DFT results

| formula | space group | functional | result |
|---|---|---|---|
| TlAg$_2$InSe$_4$ | I$\bar{4}$, #82 | r²SCAN+rVV10 | unit cell volume 450.6 Å³; number of formula units Z 2 |
| ZnSnO$_2$ | P4mm, #99 | rev-vdW-DF2 | unit cell volume (Z = 1) 68.96 Å³ |
| VMo$_2$PtS$_8$ | P2/m, #10 | r²SCAN+rVV10 | unit cell volume 218.7 Å³; number of atoms in the cell 12 |
| NbGe$_2$ | I4/mmm, #139 | HISS | unit cell volume 95.21 Å³; number of atoms in the cell 6; volume per atom 15.87 Å³ |
| Cu2Te | C2/m | DFT (r2SCAN) | conventional cell volume 236.9 Å³; number of formula units Z 4; volume per atom 19.74 Å³ |
| Ga$_5$Sb$_3$O$_{12}$ | Ia$\bar{3}$d, #230 | DFT (r2SCAN) | unit cell volume 1917 Å³; number of formula units Z 8 |
| EuSiF$_6$ | R$\bar{3}$, #148 | r²SCAN+rVV10 | volume of the conventional unit cell (hexagonal axes) 309.6 Å³; number of atoms in the cell 24 |
| AlAs | - | DFT-LDA | conventional cell volume 179.0 Å³; number of formula units Z 4; volume per atom 22.38 Å³ |
| ordered Mg$_{0.4}$Hg$_{0.2}$Zn$_{0.4}$Se | Cmc2$_1$, #36 | r²SCAN+rVV10 | unit-cell volume (40 atoms) 1003 Å³ |
| YB$_4$ | P4/mbm, #127 | HSE06+D3 | cell volume (Z = 4) 195.2 Å³; volume per atom 9.760 Å³ |
| LuCu2Si2 | I4/mmm | DFT (r2SCAN) | unit-cell volume 150.1 Å³; number of formula units Z 2 |
| Sr$_3$GeN$_3$ | R$\bar{3}$, #148 | DFT (r2SCAN) | conventional cell volume (hexagonal axes, 42 atoms) 794.6 Å³ |
| MgCd$_2$STe$_2$ | Imm2, #44 | DFT-LDA | conventional cell volume (12 atoms) 346.8 Å³ |
| NaV11O17 | Cm | PBE+U | unit cell volume 773.7 Å³; number of atoms in the cell 58 |
| MgLaAg$_2$ | Fm$\bar{3}$m, #225 | DFT (PBEsol) | unit cell volume (Z = 4) 363.8 Å³ |
| Cu$_3$Be$_8$Al | R3m, #160 | DFT (r2SCAN) | unit cell volume (hexagonal axes) 329.0 Å³; number of formula units Z 3; volume per atom 9.140 Å³ |
| La$_4$Be$_{63}$Si$_4$ | P$\bar{6}$, #174 | DFT (r2SCAN) | unit-cell volume (Z = 1) 717.8 Å³; volume per atom 10.11 Å³ |
| BiUTaO$_6$ | Pc, #7 | DFT (r2SCAN) | volume of the conventional unit cell (Z = 2) 243.5 Å³; volume per atom 13.53 Å³ |
| SnNb2O6 | C2/c | DFT (r2SCAN) | volume of the unit cell (36 atoms) 469.1 Å³ |
| VCr2C2 | Cmcm | DFT (r2SCAN) | volume of the unit cell 192.4 Å³; number of atoms in the cell 20 |
| Co5Ni2 | C2/m | DFT (r2SCAN) | volume of the unit cell 149.2 Å³; number of atoms in the cell 14 |
| InGaO$_3$ | R32, #155 | SevenNet-l3i5 (machine-learned potential) | unit cell volume (hexagonal axes, 30 atoms) 349.4 Å³ |
| ZrFe$_2$Sn | Fm$\bar{3}$m, #225 | DFT (PBEsol) | cell volume V 233.8 Å³; number of formula units Z 4 |
| NbMoN | P4/nmm, #129 | DFT (r2SCAN) | cell volume V 74.49 Å³; number of atoms in the cell 6; volume per atom 12.41 Å³ |